| Formula | Symmetry | Theory | Absorption of a small sphere in water (400 to 700 nm) [μm²/μm³] | Absorption of a small sphere in water (700 to 1350 nm) [μm²/μm³] |
|---|---|---|---|---|
| CsCu4S3 | P4/mmm | r2SCAN meta-GGA | 5.1 | 7.4 |
| LaRhCN | P4/nmm | r2SCAN meta-GGA | 12 | 11 |
| monoclinic Pd7In5 | C2/m, No. 12 | r2SCAN meta-GGA | 28 | 4.6 |
| tetragonal LaPd4Au2 | I4/mmm, No. 139 | r2SCAN meta-GGA | 16 | 5.4 |
| tetragonal V2CuSb3 | P-4m2, No. 115 | r2SCAN meta-GGA | 8.3 | 3.4 |
| tetragonal Sr2NiNbO6 | I4/m, No. 87 | r2SCAN+U | 5.3 | 7.9 |
| Nb4Al | Fmmm | r2SCAN meta-GGA | 13 | 4.1 |
| orthorhombic PdSe2 | Pbca, No. 61 | r2SCAN+rVV10 | 13 | 1.9 |
| monoclinic Sr2RhAg2 | C2/m, No. 12 | r2SCAN meta-GGA | 23 | 7.4 |
| Sc6RuP2 | P-62m | r2SCAN meta-GGA | 16 | 5.9 |
| cubic YAgAuZn | F-43m, No. 216 | r2SCAN meta-GGA | 33 | 3.3 |
| Pd2AsSe3 | C2/m | r2SCAN meta-GGA | 13 | 3.6 |
| CaMg8Ag4 | I4/mmm | r2SCAN meta-GGA | 21 | 1.9 |
| orthorhombic La2PdAu3 | Pmm2, No. 25 | r2SCAN meta-GGA | 22 | 7.3 |
| hexagonal Sc4Pt2In | P63/mmc, No. 194 | r2SCAN meta-GGA | 22 | 6.0 |
| SrPtGa | P63/mmc | r2SCAN meta-GGA | 27 | 13 |
| La2Pt3Cu | Fmmm | r2SCAN meta-GGA | 11 | 6.9 |
| Zr3CN2 | P-3m1 | r2SCAN meta-GGA | 40 | 2.4 |
| monoclinic AgZn2Al6 | C2/c, No. 15 | r2SCAN meta-GGA | 3.5 | 0.98 |
| orthorhombic Nb5Ru6Au | Immm, No. 71 | r2SCAN meta-GGA | 7.0 | 2.8 |
| monoclinic Pd2Au2In | C2/m, No. 12 | r2SCAN meta-GGA | 25 | 5.3 |
| NbVSi | Pnma | r2SCAN meta-GGA | 12 | 4.4 |
| tetragonal Mg5Pt4Au | P4/mmm, No. 123 | r2SCAN meta-GGA | 19 | 3.8 |
| orthorhombic Ca2RuPdSn4 | Amm2, No. 38 | r2SCAN meta-GGA | 16 | 7.4 |